DFT results

| Compound | Symmetry | Method | Magnetisation [T] | Spin polarisation at Fermi level [%] |
|---|---|---|---|---|
| Ta2FeCo | Amm2 | DFT-r2SCAN | 0.023 | 2 |
| Ni₁₄RhZn | Amm2 | DFT-r2SCAN | 0.68 | -72 |
| Hf₃Fe₈Ge | R3m | DFT-r2SCAN | 1.10 | -7 |
| Y₈PtSb₃Te₄ | R-3m | r2SCAN+rVV10 | 0.044 | -29 |